Calculated properties

Within DFT (LDA), a neutral missing Ru atom (VRu) in RuAg2Zn5 intermetallic in #69 (32-atom cell, chemical potentials of the pure elements) (remark: doubtful: it includes the strain energy of another functional's geometry) is found to have a formation energy of 1.5 eV.